DFT results

1. Ca1 Cu1 (R-3m): PBEsol cell volume V (hexagonal axes) 308.6 Å³, number of atoms in the cell 12, volume per atom 25.72 Å³
2. Ba1 S3 (Aea2): LDA unit-cell volume (Z = 4) 416.3 Å³, volume per atom 26.02 Å³
3. Al1 O4 Ta1 (P-4m2): PBE conventional cell volume (Z = 1) 59.90 Å³, volume per atom 9.984 Å³
4. Be2 P1 Sb3 Si2 (C2): r2SCAN volume of the unit cell 357.6 Å³, number of formula units Z 2, volume per atom 22.35 Å³
5. O6 Sb1 Sn2 Tl1 (Amm2): MACE-MPA-0 (machine-learned potential) unit cell volume 289.2 Å³, number of atoms in the cell 20
6. Hf1 O6 Sr2 Zr1 (I4/m): PBEsol unit-cell volume 272.0 Å³, number of atoms in the cell 20
7. ordered HgS0.8Se0.2 (R3m): Stillinger-Weber (force field) unit-cell volume (hexagonal axes, 30 atoms) 770.7 Å³, volume per atom 25.69 Å³
8. Tl2Ti2O5 (C2/m): r2SCAN cell volume V (18 atoms) 291.8 Å³, volume per atom 16.21 Å³